Mn4CuAu (P4/mmm) / r²SCAN / maximum local moment m_max: 3.90 μ_B / saturation magnetization: 0.00 T / magnitude of the spin polarization at the Fermi level: 0.0 % / energetic preference for ferromagnetism over the lowest-lying alternative ordering: -355 meV per magnetic atom